Computed values

formula; symmetry; theory; result
PdCaAs; Pnma, no. 62; r2SCAN meta-GGA; "E above hull 13 meV atom⁻¹; energy of cohesion 4.06 eV per atom; DOS at EF 0.47 per eV per atom; unenhanced Sommerfeld coefficient γ 3.30 mJ/(mol K²); ρ 6.22 g/cm^3"
LaAuAl; Pnma; r2SCAN meta-GGA; "E above hull 23 meV atom⁻¹; energy of cohesion 4.44 eV per atom; DOS at EF 0.81 per eV per atom; unenhanced Sommerfeld coefficient γ 5.76 mJ/(mol K²); ρ 8.67 g/cm^3; energy of formation including the spin-orbit interaction -0.829 eV per atom"